[r2SCAN] Cu2CoSiO5 (C2/m) (remark: doubtful; other calculations of this phase find no net moment): net moment per formula unit = 5.00 μB
[r2SCAN] NaWO2(AsO4) (Pna21): net moment per formula unit = 0.00 μB
[r2SCAN] cubic F6NaTl3 (Fm-3m): net moment per formula unit = 0.00 μB
[PBE] hexagonal S10Ti9 (P-6m2): net moment per formula unit = 0.00 μB
[r2SCAN+rVV10] trigonal Mo2S3Ta2Te5 (P3m1) (remark: another spin order may be lower): net moment per formula unit = 1.47 μB
[r2SCAN+rVV10] triclinic Sr2RuPbC24H24Cl8 (P-1): net moment per formula unit = 0.00 μB
[r2SCAN] orthorhombic GdIrSi (Pnma): net moment per formula unit = 7.2 μB
[r2SCAN+rVV10] monoclinic SSiTe (C2/m): net moment per formula unit = 0.00 μB
[WC] CsCl-type MnPd: net moment per formula unit = 0.00 μB
[r2SCAN] orthorhombic Cr2CsF6 (Imma): net moment per formula unit = 7.00 μB
[r2SCAN] rhombohedral NpO3 (neptunium trioxide) (R-3c): net moment per formula unit = 0.00 μB
[HSE06] AgZnF3 (Pm-3m): net moment per formula unit = 0.00 μB